First-principles data

[r2SCAN meta-GGA] Ca₃Pt₂Sb₃ [Cmcm]: CIELAB lightness = 71, redness (a*) = 4, yellowness (b*) = -5, C* (CIELAB color) = 6